C$_{12}$H$_{14}$CdN$_4$O$_7$S [Cc] by HSE06 -> computed band gap 3.52 eV
LiCd2GaTe4 [I-4], (103) surface by r2SCAN+rVV10 -> surface energy γ 0.48 J/m^2
CuS2O5 [C2/c] by r2SCAN+rVV10 -> max. phonon frequency 1123 cm-1, ω$_{LO}$,max at Γ 1120 cm-1, average phonon frequency ⟨ω⟩ 429 cm-1, Debye temperature from the mean phonon frequency 822 K, width of the largest phonon bandgap 335 cm-1, ZPE 79.7 meV/atom
B2 In1 Rh5 Zn2 [P4/mbm] by r2SCAN -> ΔE$_f$ -0.40 eV atom⁻¹
In3GaSb4 [P-43m], at 600 K by r2SCAN+rVV10 -> cubic force at classical thermal amplitudes (% of harmonic) 26, four-phonon share of heat-carrying phonon scattering in per cent 30, percentage contribution of tunneling to thermal conductivity 3
Cu12 O13 Rb14 [Pm$\bar{3}$m] by r2SCAN+U -> magnetization M 0.00 μ_B/atom
MnF2 [Fm-3m] by r2SCAN+U -> elastic stiffness constant C$_{11}$ 224 GPa, elastic stiffness constant C$_{12}$ 61.9 GPa, elastic stiffness constant C$_{44}$ 20.8 GPa
Cs3KZn2H8 [P-3m1] by HSE06 -> computed smallest valence-to-conduction band separation at the same k-point 4.91 eV, computed band gap including spin-orbit coupling 4.74 eV
O7 Sc8 [Fm$\bar{3}$m], spin-orbit: if heavy by linear response in r2SCAN -> electron-phonon coupling strength 1.48
B1 Fe2 Ga2 Y1 [P4/mmm] by r2SCAN -> Y-site V$_{zz}$ -4.83 ×10²¹ V/m², asymmetry parameter of the electric field gradient at Y 0.39, Fe-site V$_{zz}$ -6.01 ×10²¹ V/m², asymmetry parameter of the electric field gradient at Fe 0.29, Ga-site V$_{zz}$ 0.28 ×10²¹ V/m², asymmetry parameter of the electric field gradient at Ga 0.54
Bi1 La5 Rh2 [Fmmm], antimony dopant on a bismuth site, on 1 of 4 sublattice sites by LDA (remark: doubtful: it includes the strain energy of another functional's geometry) -> ΔE$_{sub}$ -0.46 eV
PtAl3 [P21/m] by r2SCAN -> Pt 5d orbital occupancy per atom 9.0, centroid of the occupied Pt 5d PDOS (E$_F$ = 0) -4.90 eV, Al 3p orbital occupancy per atom 2.1, centroid of the occupied Al 3p PDOS (E$_F$ = 0) -4.24 eV
LiLaZn2Ge2 [P-3m1] by r2SCAN -> ΔE$_f$ -0.60 eV atom⁻¹
Al5 La1 Zn7 [Imm2] by r2SCAN -> interband imaginary permittivity ε″ at 3 eV 15, interband imaginary permittivity ε″ at 5 eV 4.3
Pr2PtO4 [Cmce] by r2SCAN shifted to the HSE06 gap (remark: 4f levels left out) -> computed offset of the absorption onset above the band gap 0.78 eV, E$_{onset}$ (direct absorption, α = 10/μm) 2.83 eV, direct absorption coefficient at 589 nm 0.012 per μm, ideal solar conversion efficiency of a 0.5 micron thick PV cell without phonon-assisted absorption 5.2 %
P21/m MoTe2(001) on Pmn21 Ag3PS4(110) by r2SCAN+rVV10 with HSE06 band edges (remark: this method failed a lab check: a barrier's change between two metals on one substrate) -> Φ$_{Bn}$ 1.69 eV, Φ$_{Bp}$ 0.604 eV
N1 Ni2 Zr4 [Fd$\bar{3}$m] by r2SCAN -> max. phonon frequency 522 cm-1, average phonon frequency ⟨ω⟩ 206 cm-1, Debye temperature from the mean phonon frequency 395 K, width of the largest phonon bandgap 180 cm-1, ZPE 38.3 meV/atom, specific isochoric heat capacity c$_v$ at T = 298 K 0.318 kJ/(kg K)
Al1 As4 Ga2 In1 [Amm2], -3% strain applied along the [100] axis by PBEsol -> cell volume per atom 23.6 Å^3/atom
Sc2 Y1 Zn9 [R$\bar{3}$m] by r2SCAN -> bulk resistivity times mean free path along the axis where the product is largest 14.7 ×10⁻¹⁶ Ω m²
Ag1 Cr1 S4 Ta1 [Imma] by r2SCAN -> bulk resistivity times mean free path along the axis where the product is largest 46.5 ×10⁻¹⁶ Ω m², charge-current spin polarization P$_j$ 21 %
HfPd6Ga [P4/mmm] by r2SCAN -> interband imaginary permittivity ε″ at 3 eV 16, interband imaginary permittivity ε″ at 5 eV 8.4
Pm$\bar{3}$m LaPd$_3$ (100)/P4$_2$/ncm AuBr (001) interface by r2SCAN+rVV10 -> minimum atom–atom distance between film and substrate 2.62 Å, interface dipole potential -2.15 eV
(11$\bar{1}$)-oriented Hg8 Te12 Ti1 Zn3 surface [P1] by r2SCAN+rVV10 -> surface energy γ 0.32 J/m^2
MoRh2Pt [Ama2] by r2SCAN -> reflectance at 450 nm 71 %, reflectance at 550 nm 66 %, reflectance at 633 nm 65 %, reflectance at 650 nm 65 %